Simulation summary

At the r2SCAN meta-GGA level, Y2B4O12C2 in P-1 shows a net moment of 0.00 μB/formula unit.
According to r2SCAN+U, Mn2Cs3O6 in R3m (remark: the magnetic order is undecided) has a net moment of 0.00 μB/formula unit.
At the DFT (PBE) level, Y3IrAl3Si2 in P-62m shows a net moment of 0.00 μB/formula unit.
According to r2SCAN+rVV10, V(CN2)F in Cmcm has a net moment of 0.00 μB/formula unit.
At the r2SCAN+rVV10 level, KSi2(NH)(NH2)N2 in P21 shows a net moment of 0.00 μB/formula unit.
According to r2SCAN+rVV10, NiCoFe in P3m1 (remark: another spin order may be lower) has a net moment of 5.38 μB/formula unit.
According to r2SCAN meta-GGA, RhCrV4 in P4/nmm has a net moment of 0.62 μB/formula unit.
According to r2SCAN+U, Ti5O8 in Cmc21 has a net moment of 0.00 μB/formula unit.
At the PBE+D2 level, VLiC2O6 in R32 (remark: another spin order may be lower) shows a net moment of 2.0 μB/formula unit.
At the r2SCAN+rVV10 level, SnHgNa2 in Cmcm shows a net moment of 0.00 μB/formula unit.
According to r2SCAN meta-GGA, SnMnSrBaO6 in P3m1 (remark: another spin order may be lower) has a net moment of 3.0 μB/formula unit.
According to DFT (PBEsol), Zn2Co3Fe3C2 in P4mm (remark: another spin order may be lower) has a net moment of 5.16 μB/formula unit.
At the r2SCAN meta-GGA level, Ga2TaO3 in P2 shows a net moment of 0.00 μB/formula unit.
According to TM, Ir8Mn in I4/mmm has a net moment of 1.37 μB/formula unit.
At the r2SCAN meta-GGA level, bismuth copper oxysulfide in P4/nmm shows a net moment of 0.00 μB/formula unit.
According to r2SCAN+rVV10, Cu2TaSrAs3 in P2221 has a net moment of 0.00 μB/formula unit.
At the r2SCAN meta-GGA level, EuCa2NaF8 in I4/mmm shows a net moment of 6.0 μB/formula unit.
According to HSE06 hybrid DFT, Al8Ge7SiO28 in P1 has a net moment of 0.00 μB/formula unit.
At the DFT (PBE) level, MoPdBa2O6 in Fm-3m shows a net moment of 0.00 μB/formula unit.
At the r2SCAN+rVV10 level, Ca2PBr in R-3m shows a net moment of 0.00 μB/formula unit.
According to r2SCAN meta-GGA, SnMn2Sr2Ge in Imma (remark: not the ground state) has a net moment of 9.41 μB/formula unit.
According to r2SCAN meta-GGA, MnNb2B2 in P4/mbm has a net moment of 0.00 μB/formula unit.
According to r2SCANh, 2H alpha-In2Se3 in P63mc has a net moment of 0.00 μB/formula unit.
According to DFT (PBE), Co3Mg2Si in R-3m has a net moment of 2.71 μB/formula unit.